Simulation summary

compound	space group	system	functional	remark	result	lab value
AgTa2S4	P-3m1	-	r²SCAN+rVV10	-	convex hull distance ΔE_hull 48 meV per atom; cohesive energy per atom 5.60 eV per atom; D(EF) 0.32 per eV per atom; unrenormalized Sommerfeld coefficient γ0 5.25 mJ/(mol K²); density 7.81 g/cm³; formation energy per atom including spin-orbit coupling -0.995 eV per atom	-
TaCo4Ge5	#123	-	PBEsol+DMFT	-	electronic specific heat coefficient 35.57 mJ/(mol K²)	-
CaNi5	#191	-	r2SCAN	-	convex hull distance ΔE_hull 1 meV per atom; cohesive energy per atom 4.30 eV per atom; D(EF) 0.87 per eV per atom; unrenormalized Sommerfeld coefficient γ0 12.30 mJ/(mol K²); density 6.90 g/cm³	density 6.61 g/cm³ (CaCu5 type, calculated from lattice parameters)
TiNi2Al3	P-3m1	-	PBEsol+DMFT	-	electronic specific heat coefficient 9.240 mJ/(mol K²)	-
Li2V3WN6	C2/m	-	r2SCAN	-	convex hull distance ΔE_hull 2 meV per atom; cohesive energy per atom 5.55 eV per atom; D(EF) 0.23 per eV per atom; unrenormalized Sommerfeld coefficient γ0 6.5 mJ/(mol K²); density 6.99 g/cm³; formation energy per atom including spin-orbit coupling -1.060 eV per atom	-
Ir2Ni	#139	(001)-oriented surface, 10.8 Å thick	PBEsol+DMFT	-	electronic specific heat coefficient 13.098 mJ/(mol K²)	-
TiCrP	#189	(0001) in-plane biaxial strain of +1.6%	PBEsol+DMFT	-	electronic specific heat coefficient 4.641 mJ/(mol K²)	-
MgPt4PdSb	#123	(001) plane strained biaxially by +1.5%, remaining dimensions unchanged	PBEsol+DMFT	-	electronic specific heat coefficient 5.439 mJ/(mol K²)	-
Ta2MoTe6	C2/m	-	r²SCAN+rVV10	-	convex hull distance ΔE_hull 21 meV per atom; cohesive energy per atom 4.56 eV per atom; D(EF) 0.27 per eV per atom; unrenormalized Sommerfeld coefficient γ0 5.76 mJ/(mol K²); density 8.36 g/cm³; formation energy per atom including spin-orbit coupling -0.365 eV per atom	-
SrPdGa3	#63	-	r2SCAN	-	vibrational entropy at 50 K 22.5 J/(mol K); vibrational entropy at 100 K 71.5 J/(mol K); vibrational entropy at 200 K 145.0 J/(mol K); vibrational entropy at 298 K 192.0 J/(mol K); vibrational entropy at 600 K 277.5 J/(mol K); vibrational entropy at 1000 K 340.5 J/(mol K)	-
Cd2AgAlTe4	I-42m	-	r2SCAN	-	lowest zone-center optical phonon frequency (negative if imaginary) 33.38 1/cm; average linear CTE at 300 K 6.581 ×10⁻⁶ K⁻¹; thermodynamic Grüneisen parameter γth at 300 K 0.709; molar heat capacity at constant pressure and 300 K 192.72 J/(mol K); entropy at 298.15 K 358.72 J/(mol K)	-
V2Se3	#11	(010)-oriented surface, 9.8 Å thick	PBEsol+DMFT	-	electronic specific heat coefficient 15.785 mJ/(mol K²)	-
Sr2Rh3PtSn4	P-4m2	-	r2SCAN	-	convex hull distance ΔE_hull 39 meV per atom; cohesive energy per atom 4.56 eV per atom; D(EF) 0.71 per eV per atom; unrenormalized Sommerfeld coefficient γ0 16.7 mJ/(mol K²); density 8.52 g/cm³; formation energy per atom including spin-orbit coupling -0.687 eV per atom	-
YFeB	#129	(101)-oriented surface, 12.7 Å thick	PBEsol+DMFT	-	electronic specific heat coefficient 11.322 mJ/(mol K²)	-
Sc3AsTe2	#12	-	r2SCAN	-	convex hull distance ΔE_hull 41 meV per atom; cohesive energy per atom 4.69 eV per atom; D(EF) 0.58 per eV per atom; unrenormalized Sommerfeld coefficient γ0 8.16 mJ/(mol K²); density 5.40 g/cm³; formation energy per atom including spin-orbit coupling -1.432 eV per atom	-
Ni4GaSn2Sb	#139	-	PBEsol+DMFT	-	electronic specific heat coefficient 16.040 mJ/(mol K²)	-
Ce2ZrGeN5	#36	-	r2SCAN	-	convex hull distance ΔE_hull 8 meV per atom; cohesive energy per atom 5.93 eV per atom; D(EF) 0.46 per eV per atom; unrenormalized Sommerfeld coefficient γ0 9.81 mJ/(mol K²); density 7.21 g/cm³	-
BaScPt2Al	#119	-	r2SCAN	-	convex hull distance ΔE_hull 80 meV per atom; cohesive energy per atom 5.22 eV per atom; D(EF) 0.69 per eV per atom; unrenormalized Sommerfeld coefficient γ0 8.10 mJ/(mol K²); density 8.83 g/cm³; formation energy per atom including spin-orbit coupling -0.997 eV per atom	-
Ru2AlSn	#123	-	r2SCAN	-	convex hull distance ΔE_hull 28 meV per atom; cohesive energy per atom 5.25 eV per atom; D(EF) 0.34 per eV per atom; unrenormalized Sommerfeld coefficient γ0 3.24 mJ/(mol K²); density 9.77 g/cm³; formation energy per atom including spin-orbit coupling -0.387 eV per atom	-
HfZr2S6	#12	-	r²SCAN+rVV10	-	heat capacity at constant volume (50 K) 45.0 J/(mol K); heat capacity at constant volume (100 K) 109.8 J/(mol K); heat capacity at constant volume (200 K) 180.0 J/(mol K); heat capacity at constant volume (298 K) 202.5 J/(mol K); heat capacity at constant volume (600 K) 218.7 J/(mol K); heat capacity at constant volume (1000 K) 222.3 J/(mol K)	-
FeNi6Sn	#187	-	r2SCAN	-	convex hull distance ΔE_hull 77 meV per atom; cohesive energy per atom 4.54 eV per atom; D(EF) 0.85 per eV per atom; unrenormalized Sommerfeld coefficient γ0 15.92 mJ/(mol K²); density 9.29 g/cm³; formation energy per atom including spin-orbit coupling -0.056 eV per atom	-
amorphous Ta0.58Pb0.36Nb0.06O1.96	-	-	r²SCAN+rVV10	a learned potential made the glass	phonon contribution to the entropy at 300 K 2.96 k_B per atom; zero-point energy (ZPE) 63.2 meV per atom	-
Mn2Ir	#65	-	r²SCAN, harmonic	-	band-edge frequency ratio f_upper/f_lower of the first phononic bandgap calculated with r2SCAN (1 if no gap exists) 1; phonon zero-point energy computed with the r2SCAN functional 33.8 meV per atom; phonon entropy at 298 K calculated with r2SCAN 92.1 J/(mol K)	-
La4CoBi2	#65	-	PBEsol+DMFT	-	electronic specific heat coefficient 13.321 mJ/(mol K²)	-